Task: estimate the r2SCAN+rVV10+SOC result for Ge2SnSi3C6 in #1.
Answer: unit cell volume (12 atoms) 145.2 Å³